Computed values

Within DFT-r2SCAN, SrIr₂SiAs [I4mm, No. 107] is found to have a L* value of 72, a redness (a*) of 3, a color parameter b* of 6 and a C* of 7.
C₉H₁₀NO₁₂Pr [P1̄, No. 2] was studied in r2SCAN+rVV10, where its electron effective mass equals 6.10 mₑ.
Within DFT-r2SCAN, BaMg2Ga2N4 [Cm] is found to have a shear modulus μ of 81.9 GPa, a Young's modulus of 203 GPa, a Poisson's ratio of 0.24, a density of 5.27 g/cm3, a bulk modulus of elasticity of 128 GPa and a Ranganathan–Ostoja-Starzewski anisotropy index of 0.11.
Within r2SCAN+D3(BJ), Hf₃PtSe₈ [P3̄m1, No. 164] (-1.6% biaxial strain in the (0001) plane) is found to have a lowest ω_opt(Γ) (< 0 if imaginary) of 15.34 cm⁻¹.
Within DFT-r2SCAN, NiIrTe6 [R-3] is found to have a ⟨V_Bader⟩(Ni) of 13.0 Å^3, a ⟨V_Bader⟩(Ir) of 20.3 Å^3 and a ⟨V_Bader⟩(Te) of 27.3 Å^3.
Li3NbO4 [I-43m] was studied in DFT-r2SCAN, where its Li root mean square displacement (1D RMSD) at 0 K equals 0.087 Å, its Nb root mean square displacement (1D RMSD) at 0 K equals 0.033 Å and its O root mean square displacement (1D RMSD) at 0 K equals 0.055 Å.
Within DFT-r2SCAN, SrPdAgAs₂ [P4/nmm, No. 129] is found to have a principal component of the electric field gradient at the strontium site of 1.70 ×10²¹ V/m², an asymmetry parameter of the electric field gradient at Sr of 0.00, a Sr quadrupolar coupling constant CQ (absolute value) of 12.5 MHz, a highest ν_NQR(Sr) of 2.08 MHz, a principal component of the electric field gradient at the silver site of -0.36 ×10²¹ V/m² and an asymmetry parameter of the electric field gradient at Ag of 0.00.
AlPO4 [Cmcm] was studied in DFT-r2SCAN, where its r²SCAN energy gap without spin-orbit interaction equals 6.14 eV. In experiments on AlPO4 (phase not stated), the optical gap is 8.1 eV.
YSbS₃ [P2₁/m, No. 11] was studied in r2SCAN+rVV10, where its average phonon frequency of the Y atoms equals 140 cm⁻¹, its average phonon frequency of the Sb atoms equals 110 cm⁻¹ and its average phonon frequency of the S atoms equals 224 cm⁻¹.
layered LiNbO₂ (+3% uniaxial strain along [11-20], other dimensions held) was studied in MN12-SX, where its calculated Eg equals 2.24 eV.
Within DFT-PBEsol, LaAuPd₂ [R3m, No. 160] is found to have a compression modulus of 94 GPa.
a-Sr₀.₄Al₀.₃Si₀.₃Ox was studied in r2SCAN+rVV10 (remark: a learned potential made the glass), where its mean Z*_Al equals 2.56 e, its mean Z*_O equals -1.80 e, its mean Z*_Si equals 2.93 e and its mean Z*_Sr equals 2.41 e.
Valence-band holes in Mg₂Pb [Fm3̄m, No. 225] was studied in r2SCAN + SOC (remark: The undoped crystal's own electrons and holes change the coefficient by 10 μV/K or more up to 10²⁰ per cm³ at 300 K, up to 10²⁰ at 600 K and up to 10²⁰ at 900 K, and the second set's often at heavier doping and lower temperature too. Those values, of which some even have their sign reversed, hang on the overlap, and on giving electrons and holes the same relaxation time. r2SCAN can close a real gap. HSE06 gives these bands no gap), where its maximum power factor per unit relaxation time (PF/τ) at 300 K equals 2.7 ×10¹⁰ W/(m K² s), its maximum power factor per unit relaxation time (PF/τ) at 600 K equals 11 ×10¹⁰ W/(m K² s) and its maximum power factor per unit relaxation time (PF/τ) at 900 K equals 24 ×10¹⁰ W/(m K² s).
Mg₂Ag₅Cd [C2/m, No. 12] was studied in r2SCAN+rVV10, where its density equals 8.26 g/cm3, its energy relative to the most stable decomposition products equals 7 meV atom⁻¹, its atomization energy per atom equals 2.73 eV per atom and its density of states at the Fermi energy equals 0.27 per eV per atom.
osarsite (OsAsS) was studied in DFT-r2SCAN, where its S 3p electron count per atom (filled states) equals 4.2 and its occupied S 3p band center relative to the valence band maximum equals -5.08 eV.
Within MS-B86bl, CuSnZn₂O₄ [P2/m, No. 10] (remark: doubtful: it includes the strain energy of another functional's geometry) is found to have a heat of formation of -0.94 eV per atom.